{"compound": "CoC8O4F4·4H2O", "space_group": "P-1", "method": "r²SCAN+U+rVV10", "Weiss temperature [K]": -1.3}
{"compound": "LaBiSe3", "space_group": "P21/m", "method": "r²SCAN+rVV10", "remark": "without LO-TO splitting", "highest Γ-point phonon frequency [1/cm]": 188}
{"compound": "Ca2Rh5SiB2", "space_group": "P4/mbm, tetragonal", "method": "r²SCAN", "absorption cross section per unit volume of a small sphere in water from 400 to 700 nm [μm²/μm³]": 15, "absorption cross section per unit volume of a small sphere in water from 700 to 1350 nm [μm²/μm³]": 7.5}
{"compound": "RhGaS", "space_group": "Pmn21", "system": "+2% uniaxial strain along [010]", "method": "HSE06", "a-axis length [angstrom]": 2.888, "b [angstrom]": 5.503, "c [angstrom]": 6.104, "D_calc [g/cm^3]": 7.008, "mean nearest-neighbor separation [angstrom]": 2.335, "shortest S nearest-neighbour distance [angstrom]": 2.277}
{"compound": "YBi2O4Cl", "space_group": "P4/mmm, tetragonal", "method": "r²SCAN + SOC", "intrinsic Seebeck coefficient at 900 K [μV K⁻¹]": -586}
{"compound": "non-crystalline Zr18.2Hf12.8Lu2.7O66.2", "method": "r²SCAN+rVV10", "remark": "a learned potential made the glass", "κ_min (Cahill-Pohl, 300 K) [W m-1 K-1]": 0.99, "Cahill–Pohl κ_min(T → ∞) [W m-1 K-1]": 1.1, "longitudinal sound velocity [km/s]": 5.34, "transverse sound velocity [km/s]": 2.76}
{"compound": "rubidium tantalum telluride (RbTaTe3)", "space_group": "P63/mmc, hexagonal", "method": "r²SCAN+rVV10", "plasma energy [eV]": 1.34, "RMS Fermi velocity [×10⁵ m/s]": 2.50, "ρλ [×10⁻¹⁶ Ω m²]": 76.0, "minimum plasma frequency [eV]": 1.28, "largest principal plasma frequency [eV]": 1.37, "best-axis ρλ [×10⁻¹⁶ Ω m²]": 74.5}
{"compound": "lutetium manganese phosphide (Lu2Mn12P7)", "space_group": "P-6, hexagonal", "method": "r²SCAN", "maximum local magnetic moment [μB]": 3.68, "magnetization [T]": 0.00, "magnitude of the spin polarisation of the Fermi-level density of states [%]": 0.00, "FM stabilisation energy against the most favourable competing order [meV per magnetic atom]": -62}
{"compound": "KH", "space_group": "Fm-3m", "method": "r²SCAN", "formation energy relative to the convex hull [meV per atom]": 0.0, "cohesive energy [eV/atom]": 1.88, "D_calc [g/cm^3]": 1.47, "expt.": "cohesive energy = 88 kcal/mol, density = 1.43 g/cm³ (298 K)"}
{"compound": "Ba-Pd-Sn compound BaPd2Sn2", "space_group": "C2/m, monoclinic", "method": "r²SCAN", "remark": "elastically unstable", "elastic tensor component C11 [GPa]": 73.5, "elastic tensor component C12 [GPa]": 40.4, "elastic tensor component C13 [GPa]": 44.2, "elastic tensor component C22 [GPa]": 106, "elastic tensor component C23 [GPa]": 43.3, "elastic tensor component C33 [GPa]": 94.0}
{"compound": "SmMoO4Cl", "space_group": "C2/m", "method": "r²SCAN", "electron occupation of the 3p subshell per chlorine atom": 5.5, "occupied Cl 3p band center relative to the valence band maximum [eV]": -0.94}
{"compound": "V-W-Ir compound VW2Ir9", "space_group": "P4/mmm, tetragonal", "method": "r²SCAN", "computed E_g [eV]": 0.00}
{"compound": "Cu3AsSe3S", "space_group": "Cm, monoclinic", "system": "(001) surface, terminated by half a layer of Cu, with 2 Se beneath", "method": "r²SCAN", "work function φ [eV]": 4.84}
{"compound": "calcium molybdenum nitride (CaMoN3)", "space_group": "C2/m, monoclinic", "system": "holes", "method": "r²SCAN + SOC", "remark": "The undoped crystal's own electrons and holes change the coefficient by 10 μV/K or more up to 10¹⁹ per cm³ at 900 K, and the second set's often at heavier doping and lower temperature too. Those values hang on the gap, and on giving electrons and holes the same relaxation time. r2SCAN usually makes a gap too narrow. HSE06 gives these bands a gap of 1.73 eV", "peak τ-scaled power factor σS²/τ at 300 K [×10¹⁰ W/(m K² s)]": 34, "peak τ-scaled power factor σS²/τ at 600 K [×10¹⁰ W/(m K² s)]": 39, "peak τ-scaled power factor σS²/τ at 900 K [×10¹⁰ W/(m K² s)]": 39}
{"compound": "wurtzite beryllium telluride", "system": "without spin polarization", "method": "r²SCAN+rVV10", "cell volume per atom [Å3/atom]": 22.4}
{"compound": "calcium cobalt platinum silicide (CaCoPt2Si2)", "space_group": "Cmmm, orthorhombic", "method": "r²SCAN", "zz component of the Ca electric-field-gradient tensor in its principal axis system [×10²¹ V/m²]": -0.19, "η_Q(Ca)": 0.69, "Ca quadrupolar coupling constant C_Q (absolute value) [MHz]": 0.183, "highest zero-field quadrupole resonance frequency of the Ca nuclei [MHz]": 0.037, "zz component of the Co electric-field-gradient tensor in its principal axis system [×10²¹ V/m²]": 3.77}